Calculated properties

DFT-r2SCAN run on Gd2Ni2Al (Immm) (remark: the magnetic order is undecided) finished: largest site-resolved magnetic moment = 7.14 μB, magnetic polarization J = 0.00 T, magnitude of the spin polarisation of the Fermi-level density of states = 0.00 %, energetic preference for ferromagnetism over the lowest-lying alternative ordering = -2 meV per magnetic atom
r²SCAN+rVV10 run on orthorhombic MgCr2ZrTe5 (Pmn2_1, orthorhombic) (remark: the magnetic order is undecided) finished: largest site-resolved magnetic moment = 3.67 μB, magnetic polarization J = 0.36 T, magnitude of the spin polarisation of the Fermi-level density of states = 46 %, energetic preference for ferromagnetism over the lowest-lying alternative ordering = 0.0 meV per magnetic atom
r²SCAN+U run on La2FeGaO6 (P21/c) finished: largest site-resolved magnetic moment = 3.99 μB, magnetic polarization J = 0.00 T, energetic preference for ferromagnetism over the lowest-lying alternative ordering = -21 meV per magnetic atom
DFT-r2SCAN run on Ba3Mn4Hg2As4 (I4/mmm) finished: largest site-resolved magnetic moment = 3.91 μB, magnetic polarization J = 0.00 T, magnitude of the spin polarisation of the Fermi-level density of states = 0.00 %, energetic preference for ferromagnetism over the lowest-lying alternative ordering = -373 meV per magnetic atom
DFT-r2SCAN run on orthorhombic Mn2Pt5Ga (Cmmm, orthorhombic) finished: largest site-resolved magnetic moment = 4.12 μB, magnetic polarization J = 0.90 T, magnitude of the spin polarisation of the Fermi-level density of states = 33 %, energetic preference for ferromagnetism over the lowest-lying alternative ordering = 9 meV per magnetic atom
DFT-r2SCAN run on orthorhombic Sr4CuO5 (Pmmn, orthorhombic) finished: largest site-resolved magnetic moment = 0.47 μB, magnetic polarization J = 0.00 T, energetic preference for ferromagnetism over the lowest-lying alternative ordering = -80 meV per magnetic atom
r²SCAN+U run on tetragonal GaV2O4 (I4_1/amd, tetragonal) finished: largest site-resolved magnetic moment = 1.83 μB, magnetic polarization J = 0.00 T, magnitude of the spin polarisation of the Fermi-level density of states = 0.00 %
DFT-HSE06 run on CuSiO3 (Pmma) finished: largest site-resolved magnetic moment = 0.77 μB, magnetic polarization J = 0.18 T